DFT results

thallium gallium uranium chloride (TlGaUCl₆) [#163]
functional: r²SCAN+U
number of 6d electrons per uranium atom in filled states: 2.1
number of 5f electrons per uranium atom in filled states: 2.7
occupied U 5f band centre relative to the VBM: -1.13 eV
number of 3p electrons per chlorine atom in filled states: 5.3
occupied Cl 3p band centre relative to the VBM: -2.85 eV

Ag₂VO₂(AsO₄) [#2], nitrogen replacing oxygen, site 2i at 0.4 0.62 0.31
functional: r²SCAN with HSE06 band edges
number of unpaired electrons in the +1 charge state: 2
number of unpaired electrons in the 0 charge state: 1
number of unpaired electrons in the -1 charge state: 0.00

YRh₂Zn intermetallic [#225]
functional: r2SCAN meta-GGA
volume: 16 Å³ per atom

Lu₂WMo intermetallic [#99], on the lattice of Sc2WMo
functional: SCAN
D(E) averaged from about 0.2 eV below to about 0.2 eV above EF: 0.684 states/eV per atom
mean Fermi speed: 3.997 10⁵ m/s

Ni2AlSi [P63/mmc]
functional: r2SCAN meta-GGA
nickel electric field gradient (Vzz): -2.99 ×10²¹ V/m²
EFG asymmetry parameter η at the Ni site: 0.00
unsigned quadrupole coupling constant (QCC) of Ni: 11.7 MHz
max. NQR freq. (Ni): 5.86 MHz
aluminum electric field gradient (Vzz): -0.50 ×10²¹ V/m²
EFG asymmetry parameter η at the Al site: 0.00

C₁₁H₁₁NO₃ [#2]
functional: r²SCAN+rVV10
effective mass of holes at 4° to the c-axis: 4.8 m_0
mh* at 15° from [1−10]: 47 m_0

A15 V₃Pd, double counting: fixed, kelvin: 600
functional: r²SCAN+DMFT at 600 K with a fixed double counting
spectral weight on magnetic ions normalised to the total at the poorer edge of the DMFT energy gap, assigned 0 if there is no gap or a broad band sets it: 0.00 %

Cs2RbScF6 [Fm-3m]
functional: r2SCAN meta-GGA
number of 2p electrons per fluorine atom in filled states: 5.7
occupied F 2p band centre relative to the VBM: -0.70 eV